Computed values

Formula, Symmetry, System, Functional, Remark, Defect formation energy at mid-gap [eV]
NaPbB5O9, P21/c, "Tl_Pb center, at the defect's most favorable μ limit", r²SCAN with HSE06 band edges, -, 0.15
TiSn7O16, Immm, "O_i center, at the defect's most favorable μ limit", r²SCAN with HSE06 band edges, further charges may be stable, 3.33
AgAuO2, P21/c, "Ni on Ag's site, in equilibrium with the phases into which the crystal would decompose", r²SCAN with HSE06 band edges, -, 2.30
InSiTe3, C2/m, "Sb on Te's site, site 8j at 0.24 0.17 0.74, in the growth that favours it most", r²SCAN+rVV10 with HSE06 band edges, -, 0.96
BeS (beryllium monosulfide), R3m, "Be_i center, at the defect's most favorable μ limit", r²SCAN with HSE06 band edges, further charges may be stable, 2.31
GeSi2As3, C2/m, "S_As center, most favourable growth environment for this defect, position 4i, (x, y, z) = (0.33, 0, 0.33)", r²SCAN+rVV10 with HSE06 band edges, -, 1.14
Ti2SnO6, P-31m, "H_i center, at the defect's most favorable μ limit", r²SCAN with HSE06 band edges, -, -0.84
Cu2WO4, P-1, "F_O center, most favourable growth environment for this defect, position 2i, (x, y, z) = (0.49, 0.45, 0.66)", r²SCAN with HSE06 band edges, -, 1.19
witherite (barium carbonate), -, "H_i center, at the defect's most favorable μ limit", r²SCAN with HSE06 band edges, -, 1.99
In2AlN3, Cmc21, "N_Al center, reservoirs: phases into which the host would decompose", r²SCAN with HSE06 band edges, further charges may be stable, 5.98
ScGeSbO6, P42nm, "Sb_Ge center, at the defect's most favorable μ limit", r²SCAN with HSE06 band edges, further charges may be stable, -0.76
ordered In0.75Al0.25Sb, I-42m, "In_i center, at the defect's most favorable μ limit", r²SCAN+rVV10 with HSE06 band edges, further charges may be stable, 1.82
MgZnTeSe, R3m, "V_Se center, at the defect's most favorable μ limit", r²SCAN+rVV10 with HSE06 band edges, -, 2.13
YF3 (yttrium(III) fluoride), P63/m, "Y_i center, at the defect's most favorable μ limit", r²SCAN with HSE06 band edges, -, -4.60
MgCdSi2As4, I-4, "Fe on Mg's site, in the growth that favours it most", r²SCAN with HSE06 band edges, -, 0.84
GaAl3N4, Cm, "C on N's site, site 2a at 0.44 0 0.76, in the growth that favours it most", r²SCAN with HSE06 band edges, -, 2.48